1. Sr2InIrO6 [P21/c]: r2SCAN shear modulus 62.5 GPa, Young's modulus 166 GPa, Poisson ratio 0.33, density 7.31 g/cm³, hydrostatic bulk modulus 158 GPa, universal anisotropy index 0.13
2. Rh3ZnGa2 [P4/mmm]: r2SCAN shear modulus 93.7 GPa, Young's modulus 245 GPa, Poisson ratio 0.30, density 10.6 g/cm³, hydrostatic bulk modulus 208 GPa, universal anisotropy index 0.05
3. IrAuSn₄ [P4/mmm]: r2SCAN shear modulus 25.6 GPa, Young's modulus 70.5 GPa, Poisson ratio 0.38, density 10.3 g/cm³, hydrostatic bulk modulus 95.9 GPa, universal anisotropy index 0.08
4. Ba2NbS4 [I4/mmm]: r2SCAN shear modulus 33 GPa, Young's modulus 86 GPa
5. Ba₂NbO₄ [I4/mmm]: r2SCAN shear modulus 54 GPa, Young's modulus 142 GPa
6. BaMgMo3O8 [P63mc]: r²SCAN+U shear modulus 46 GPa, Young's modulus 119 GPa
7. C15H9N [Fdd2]: r²SCAN+rVV10 shear modulus 6.8 GPa, Young's modulus 17.8 GPa, Poisson ratio 0.31, density 1.35 g/cm³, hydrostatic bulk modulus 10.8 GPa, universal anisotropy index 18
8. C₄H₄CuN₄O₆ [Pmna]: r²SCAN+rVV10 shear modulus 14.0 GPa, Young's modulus 36.1 GPa, Poisson ratio 0.29, density 2.28 g/cm³, hydrostatic bulk modulus 26.7 GPa, universal anisotropy index 5.0
9. LaGa₃(BO₃)₄ [R32]: r2SCAN shear modulus 63.1 GPa, Young's modulus 170 GPa, Poisson ratio 0.35, density 4.89 g/cm³, hydrostatic bulk modulus 178 GPa, universal anisotropy index 0.69
10. Ca₃Al₂O₆ [R3̄]: r²SCAN+rVV10 shear modulus 57 GPa, Young's modulus 147 GPa [observed: Ca3Al2O6 (Pa-3): Young's modulus 145 GPa]
11. Ba2NF [R-3m]: r2SCAN shear modulus 25.1 GPa, Young's modulus 65.0 GPa, Poisson ratio 0.29, density 5.57 g/cm³, hydrostatic bulk modulus 51.8 GPa, universal anisotropy index 0.23
12. ScTa4S8 [P63/mmc]: r2SCAN shear modulus 58.4 GPa, Young's modulus 143 GPa, Poisson ratio 0.22, density 6.83 g/cm³, hydrostatic bulk modulus 82.6 GPa, universal anisotropy index 0.50
13. Y₈RhZn₂ [C2/m]: r2SCAN shear modulus 19.6 GPa, Young's modulus 52.4 GPa, Poisson ratio 0.34, density 5.34 g/cm³, hydrostatic bulk modulus 53.2 GPa, universal anisotropy index 3.7
14. Na2LiP3O9·4H2O [P-1]: r2SCAN shear modulus 16.4 GPa, Young's modulus 41.9 GPa, Poisson ratio 0.28, density 2.11 g/cm³, hydrostatic bulk modulus 29.9 GPa, universal anisotropy index 0.50
15. Rb2WO3(TeO3) [R3m]: r2SCAN shear modulus 21 GPa, Young's modulus 54 GPa
16. Y₂Ir [Pnma]: r2SCAN shear modulus 17.3 GPa, Young's modulus 48.2 GPa, Poisson ratio 0.39, density 8.37 g/cm³, hydrostatic bulk modulus 74.4 GPa, universal anisotropy index 1.6